Calculated properties

formula  space group  functional  slope of ln(magnetic moment) vs. ln(volume)  bulk modulus [GPa]
Fe$_{11}$Si  Cmmm  r2SCAN  0.69  174
V$_4$Ga$_3$Al$_2$  C2/m  r2SCAN  2.83  111
NbCrB$_4$  P6/mmm  r2SCAN  1.45  245
TaNbFe  Ima2  r2SCAN  2.34  192
CrMnB$_3$  Cmcm  r2SCAN  1.84  229
FeTe$_2$  Pa-3  r2SCAN  0.77  34.9
Ti$_3$Rh  Immm  r2SCAN  4.76  151
Sc3GeN  P4/mbm  r2SCAN  2.52  120